Simulation summary

crystal; space group; theory; result
Cs3Pb2(CO3)3I; C2/m; r²SCAN; "electron effective mass along the b axis 0.97 m_0; electron effective mass along [001] 4.7 m_0"
Cu2MnPaO6; P1; r2SCAN+U; "electron effective mass at 8° from the b axis 4.7 m_0; effective electron mass at 17° to the ab-plane normal 16 m_0; electron effective mass at 5° from the normal to the bc plane 44 m_0"
C10H6Cl3NO2S; P-1; r2SCAN+rVV10; "electron mass 3° off the [1−10] direction 4.4 m_0; electron mass 27° off the [110] direction 13 m_0; electron effective mass perpendicular to the ab plane 45 m_0"
CsNpS2; P6_3/mmc; r2SCAN+rVV10; "me* (∥ ab) 0.36 m_0; electron effective mass along [001] 0.56 m_0"
Ca2Bi2O2S3; C2/m; r²SCAN; "electron effective mass along the b axis 0.18 m_0; electron effective mass at 9° from the normal to the bc plane 1.2 m_0; me* at 9° from c 5.8 m_0"
C7H19CoN12; P-1; r2SCAN+rVV10; "effective electron mass at 19° to the a direction 17 m_0; electron mass 18° off the [110] direction 24 m_0"
BaCu(PO4)Cl; P2_12_12_1; r²SCAN; electron effective mass along [100] 6.6 m_0
Cd3SnCl8; R-3m; r2SCAN+rVV10; "me* (∥ ab) 0.44 m_0; electron effective mass along [001] 0.54 m_0"
Na2Tl2P2S6; C2/m; r2SCAN+rVV10; "effective electron mass at 7° to the ab-plane normal 0.35 m_0; electron effective mass along the b axis 0.43 m_0; effective electron mass at 7° to the a direction 1.5 m_0"
Na4Sc3NpSe8; R-3m; r²SCAN; "me* (∥ ab) 0.70 m_0; electron effective mass along [001] 1.4 m_0"
C10H10N4O4S2; P21/c; r2SCAN+rVV10; "electron effective mass along [100] 0.94 m_0; electron effective mass along the b axis 19 m_0"
AlNbCl8; Cmcm; r2SCAN+rVV10; "electron effective mass along [100] 6.3 m_0; electron effective mass along [001] 8.2 m_0; electron effective mass along the b axis 13 m_0"
ZnCr2VO6; P1; r2SCAN+U; "electron mass 13° off the [111] direction 2.7 m_0; electron effective mass at 15° from the b axis 7.9 m_0; electron mass 22° off the [11−1] direction 22 m_0"
PdC10N2H10Cl2; P-1; r2SCAN+rVV10; "electron mass 3° off the [01−1] direction 3.5 m_0; electron mass 6° off the [111] direction 23 m_0; electron effective mass at 26° from the normal to the bc plane 32 m_0"
Li2TaO3; Fddd; r²SCAN; "electron effective mass along the b axis 1.4 m_0; electron effective mass along [100] 1.9 m_0; electron effective mass along [001] 13 m_0"
K2ThSb2O6; P-3m1; r2SCAN+rVV10; "me* (∥ ab) 0.87 m_0; electron effective mass along [001] 1.9 m_0"
AgZn3(CO3)4; C2; r²SCAN; "effective electron mass at 3° to the a direction 2.5 m_0; effective electron mass at 3° to the ab-plane normal 27 m_0"
Rb5AuI4; I4/mmm; r2SCAN+rVV10; me* (∥ ab) 0.41 m_0
ordered ZnBr0.5Cl1.5; Pmm2; r2SCAN+rVV10; "electron effective mass along the b axis 0.34 m_0; electron effective mass along [100] 0.37 m_0; electron effective mass along [001] 0.40 m_0"
Rb3Mn2Br2Cl5; I4/mmm; r2SCAN+U+rVV10; "me* (∥ ab) 1.1 m_0; electron effective mass along [001] 25 m_0"
Li2PbBeO4; I-4; r²SCAN; "me* (∥ ab) 0.50 m_0; electron effective mass along [001] 0.48 m_0"
Dy2O3; P-3m1; r²SCAN; "me* (∥ ab) 0.74 m_0; electron effective mass along [001] 1.0 m_0"
CrHCl4; C2/c; r2SCAN+U+rVV10; "electron effective mass along the b axis 28 m_0; electron mass 13° off the [10−1] direction 42 m_0"
HP2-SiS2; -; r²SCAN; "electron effective mass along the b axis 0.69 m_0; effective electron mass at 2° to the a direction 0.74 m_0; effective electron mass at 2° to the ab-plane normal 4.7 m_0"